Computed values

According to TASK, Dy4GaSbS9 (Aea2) (on the r2SCAN structure) (remark: 4f levels left out) has a computed band gap of 3.2 eV. When it is measured, the band gap is 2.58 eV (orthorhombic).
At the HSE06 level, PaS2Cl (Cmcm) shows a computed band gap of 1.1 eV.
At the r2SCAN+D3(BJ)-ATM+SOC level, TaHfCSb (P-6m2) shows a computed band gap of 0.0 eV.
According to HSE06, Ba2SnSbP (P21/m) has a computed band gap of 0.2 eV.
According to RS-DDH, CdAuCsSe2 (Cmme) has a computed band gap of 3.1 eV.
At the HSE06 level, Y2VO8As (I-4m2) shows a computed band gap of 5.1 eV.
According to GW (G0W0 from PBEsol), ordered Mg1.5Cd0.5BeTe3 (Cm) has a computed band gap of 3.1 eV.
According to r2SCAN, AlNi2Ge3 (C2221) has a computed band gap of 0.0 eV.